Calculated properties

Sr2Pt3Al9 (space group Cmcm); DFT (r2SCAN); ⟨ε_2^inter⟩ (800–2500 nm): 12
NaCuCdS2 (space group P3m1); DFT (r2SCAN); V_zz(Na): -0.169 ×10²¹ V/m²; EFG asymmetry parameter η at the Na site: 0.00; abs(C_Q) for Na: 0.425 MHz; highest Na NQR frequency: 0.213 MHz; V_zz(Cu): 11.8 ×10²¹ V/m²; EFG asymmetry parameter η at the Cu site: 0.00
SrMgAgSi2 (space group I-4m2); DFT (r2SCAN); 4d-projected electron count per Ag site in the occupied bands: 9.8; Ag 4d-band center vs. E_F (occupied states): -5.31 eV; 3p-projected electron count per Si site in the occupied bands: 3.8; Si 3p-band center vs. E_F (occupied states): -2.64 eV
KCrW2O8 (space group P-3m1); r²SCAN + spin-orbit coupling; orbital contribution to the Cr magnetic moment with spins oriented along [0.50 1 0.02]: -0.044 μB
Zr3Co8In (space group P3m1); DFT (PBEsol); bulk modulus B: 188 GPa
Zr5Rh4Co (space group P4/mmm); r²SCAN+SOC; DOS within ~0.2 eV of E_F: 0.998 states/eV per atom
Sc8IrZn2 (space group C2/m); DFT (r2SCAN); density of states at the Fermi level: 0.61 per eV per atom
Zr3CoSi3 (space group C2/m); DFT (r2SCAN); (ρλ)_max (worst transport axis): 48.5 ×10⁻¹⁶ Ω m²
Ca2Au6Sb, slab cut parallel to the (10-10) plane, ≈11-Å-thick layer, indices in the ordered crystal's lattice basis; rMS-RPBEl; DOS within ~0.2 eV of E_F: 0.329 states/eV per atom
LiTl11Pa4F32 (space group Amm2); PBE0; ΔH_f: -3.02 eV per atom
La3MgRh8 (space group R3m); DFT (r2SCAN); (ρλ)_max (worst transport axis): 20.9 ×10⁻¹⁶ Ω m²
Ag2NiI4 (space group Fmm2); r²SCAN+U+rVV10; shortest Ni–I distance: 2.58 Å; shortest Ag–I distance: 2.81 Å
La4Sn2O (space group P2_1/m); DFT (r2SCAN); total spin magnetization with SOC: 1.83 μB per formula unit
wolframite InTaO4 (space group P2/c), on the r2SCAN structure; PBE0; calculated minimum direct band gap: 6.26 eV
Sr2ZnBiSb (space group Cmc2_1); r²SCAN+rVV10; effective mass of electrons: 0.13 m0
Sc3GaO (space group Pm-3m), spin-orbit: if heavy; r²SCAN with the coupling to phonons; Sommerfeld coefficient γ (r2SCAN, SOC-corrected where applicable): 9.59 mJ/(mol K²)